Computed values

r2SCAN+rVV10 with HSE06 band edges run on P63/mmc NbSe2 (0001) on F-43m InP (110) (remark: this method failed a lab check: a barrier's change between two metals on one substrate) finished: E_c − E_F at the interface = 0.74 eV, E_F − E_v at the interface = 0.64 eV
HSE06 run on C10H12CuN2O8S2 in P21/c finished: calculated lowest direct bandgap = 4.56 eV
PBEsol + spin-orbit coupling run on YAgSn in P63mc finished: a-axis plasma energy = 2.3 eV, c-axis plasma frequency = 1.4 eV
r2SCAN+U run on SrMo3O6(PO4)2 in P21/m finished: specific heat c_v at 298 K = 0.518 J/(g K)